First-principles data

crystal, symmetry, case, functional, remark, result
TiCu4, I4/m, +1.5% biaxial strain in the (001) plane, PBEsol+DMFT, -, γ 7.025 mJ/(mol K²)
LiSrPO4, P61, -, r2SCAN, -, vibrational entropy S_vib at T = 50 K 9.1 J/(mol K); vibrational entropy S_vib at T = 100 K 34.3 J/(mol K); vibrational entropy S_vib at T = 200 K 84.0 J/(mol K); vibrational entropy S_vib at T = 298 K 126.0 J/(mol K); vibrational entropy S_vib at T = 600 K 221.9 J/(mol K); vibrational entropy S_vib at T = 1000 K 303.8 J/(mol K)
Ni3Fe, P4/mmm, -, r2SCAN, -, formation energy relative to the convex hull 86 meV per atom; cohesive energy (E_coh) 4.70 eV/atom; total density of states (TDOS) at E_F 1.15 per eV per atom; γ_band 10.88 mJ/(mol K²); theoretical density 8.88 g/cc
SnHgK2Te4, I-42m, -, PET-OMAD-S (machine-learned potential), -, S at 298.15 K 396.40 J/(mol K)
Pr3AsS5Cl2, Cc, -, r2SCAN, -, Cv (T = 50 K) 80 J/(mol K); Cv (T = 100 K) 166 J/(mol K); Cv (T = 200 K) 234 J/(mol K); Cv (T = 298 K) 255 J/(mol K); Cv (T = 600 K) 270 J/(mol K); Cv (T = 1000 K) 273 J/(mol K)
1T-VTe2, -, "+6.75% shear, axes [1-100] and [11-20]", PBEsol+DMFT, -, γ 19.932 mJ/(mol K²)
MnIr4Ga3, I4/mmm, -, r2SCAN, -, formation energy relative to the convex hull 0.0 meV per atom; cohesive energy (E_coh) 5.52 eV/atom; total density of states (TDOS) at E_F 0.18 per eV per atom; γ_band 3.44 mJ/(mol K²); theoretical density 15.48 g/cc; heat of formation with spin-orbit effects included -0.463 eV/atom
amorphous Ge44Sb24Se32, -, -, r2SCAN+rVV10, a learned potential made the glass, lattice vibrational entropy at 300 K 4.92 k_B per atom; zero-point vibrational energy (ZPVE) 25.5 meV per atom